Calculated properties

With r2SCAN, we obtain for MnNi3Ga (C2/c) a fractional change in magnetic moment per fractional change in volume of 0.82 and an incompressibility K of 173 GPa.
With r2SCAN, we obtain for orthorhombic CoFeIrRh (Pmmm) a fractional change in magnetic moment per fractional change in volume of 0.65 and an incompressibility K of 230 GPa.
Calculations on tetragonal AlMnSi (P4/nmm) with r2SCAN yield a fractional change in magnetic moment per fractional change in volume of 1.55 and an incompressibility K of 134 GPa.
Calculations on monoclinic Co3Pt7 (C2/m) with r2SCAN yield a fractional change in magnetic moment per fractional change in volume of 0.54 and an incompressibility K of 240 GPa.
With r2SCAN, we obtain for CoNi7 (Fm-3m) a fractional change in magnetic moment per fractional change in volume of 0.48 and an incompressibility K of 217 GPa.
Calculations on monoclinic Co3GeZr4 (Pm) with r2SCAN yield a fractional change in magnetic moment per fractional change in volume of 4.40 and an incompressibility K of 124 GPa.
With r2SCAN, we obtain for Ti5VZn2 (I4/mmm) a fractional change in magnetic moment per fractional change in volume of 1.62.
With r2SCAN, we obtain for tetragonal Cu3FeZr4 (P4/mmm) a fractional change in magnetic moment per fractional change in volume of 1.72 and an incompressibility K of 123 GPa.
With r²SCAN+U, we obtain for triclinic CrO12P4 (P-1) a fractional change in magnetic moment per fractional change in volume of 0.20 and an incompressibility K of 27.9 GPa.
Calculations on hexagonal MnSnZr (P63/mmc) with r2SCAN yield a fractional change in magnetic moment per fractional change in volume of 0.54 and an incompressibility K of 88.7 GPa.
With r2SCAN, we obtain for tetragonal Co4Ga5Ni (P4/mmm) a fractional change in magnetic moment per fractional change in volume of 2.28 and an incompressibility K of 179 GPa.
Calculations on Co3Ni (Pmmn) with r2SCAN yield a fractional change in magnetic moment per fractional change in volume of 0.56 and an incompressibility K of 225 GPa.